Formula & Symmetry & Functional & Result \\
\hline
SnCdPAs & I212121 & PET-OMAD-S (machine-learned potential) & unit cell volume 423.2 Å³; number of atoms in the cell 16 \\
Ni2(AsO4)F & I41/amd & r²SCAN+U & unit cell volume (32 atoms) 381.8 Å³ \\
CuO2 & Pbca & DFT-HSE06 & unit cell volume (12 atoms) 120.8 Å³; volume per atom 10.07 Å³ \\
Sr2Ag2AsPb & P-6m2 & DFT-PBE & unit cell volume (6 atoms) 172.2 Å³; volume per atom 28.70 Å³ \\
CuInTe2 & I-42d & r²SCAN+rVV10 & unit cell volume (Z = 4) 476.8 Å³ \\
Ga2HgSe2 & P-6m2 & r²SCAN+rVV10 & unit cell volume 131.3 Å³; number of formula units Z 1 \\
FeNiSe4 & C2/m & r²SCAN+rVV10 & unit cell volume (12 atoms) 223.3 Å³ \\
SiGe3O8 & Cc & SevenNet-l3i5+D3(BJ) (machine-learned potential) & unit cell volume 619.6 Å³; number of formula units Z 4 \\
NbHf2InO8 & P2 & r²SCANh & unit cell volume (12 atoms) 145.3 Å³; volume per atom 12.11 Å³ \\
MgB2O4 & Pbcn & DFT-r2SCAN & unit cell volume 271.9 Å³; number of atoms in the cell 28 \\
arsenolite (As4O6) & Fd-3m & r²SCAN+rVV10 & unit cell volume (Z = 8) 1304 Å³ \\
AuInI4 & C2/c & r²SCAN+rVV10 & unit cell volume (Z = 4) 977.5 Å³; volume per atom 40.73 Å³ \\
GaAlCdS4 & P2 & DFT-PBE & unit cell volume (Z = 2) 327.6 Å³ \\
D024 TiPd3 & P63/mmc & PET-MAD (a learned potential that was trained on r²SCAN), at its own relaxed structure and not DFT's & unit cell volume 236.5 Å³; number of atoms in the cell 16 \\
InGaAsSb & P2221 & DFT-PBE & unit cell volume (8 atoms) 237.9 Å³; volume per atom 29.74 Å³ \\
ordered Si0.5Sn0.5 & P63mc & MACE-MPA-0 (machine-learned potential) & unit cell volume 218.7 Å³; number of atoms in the cell 8 \\